{"formula": "tetragonal Li₂RaSiSe₄", "sg": "I4̄2m", "xc": "PET-MAD-S 1.6 (machine-learned potential)", "elastic constant C44 [GPa]": 16.64, "Poisson's ratio (Hill average)": 0.325, "longitudinal speed of sound in a polycrystal [km/s]": 3.730, "transverse speed of sound in a polycrystal [km/s]": 1.900, "elastic Debye temperature [K]": 212.0}